First-principles data

AgMnO6Pt in C2/c was studied in r²SCAN, where its energy above the convex hull equals 125 meV atom⁻¹, its atomisation energy per atom equals 4.01 eV per atom, its density ρ equals 7.55 g/cm3 and its E_form (SOC) equals -0.821 eV per atom. SrGeTeO6 in P-31c was studied in r²SCAN, where its energy above the convex hull equals 0.0 meV atom⁻¹, its atomisation energy per atom equals 4.75 eV per atom, its density ρ equals 5.24 g/cm3 and its E_form (SOC) equals -1.965 eV per atom. Within r²SCAN, F3KRb2 in Immm is found to have an energy above the convex hull of 6 meV atom⁻¹, an atomisation energy per atom of 3.71 eV per atom and a density ρ of 3.49 g/cm3. Within r2SCAN+U, NiO3Ti in P1 is found to have an energy above the convex hull of 16 meV atom⁻¹ and a density ρ of 5.07 g/cm3. Experiment gives NiO3Ti (hexagonal, R-3) a density of 5 g/cm³ (298 K).